Ni₄SiB in P6̄, #174; r2SCAN meta-GGA; ρ: 7.81 g/cm3; energy above the convex hull of competing phases: 33 meV/atom; crystal binding energy relative to isolated atoms: 5.30 eV/atom; total DOS at the Fermi energy: 0.49 per eV per atom
rutile-type magnesium fluoride; GGA-PBE; ρ: 3.03 g/cm3; energy above the convex hull of competing phases: -3520 meV/atom; crystal binding energy relative to isolated atoms: 4.79 eV/atom [observed: density = 3.15 g/cm³ (sellaite, 298 K), cohesive energy = 1471 kJ/mol (atomization energy of the solid)]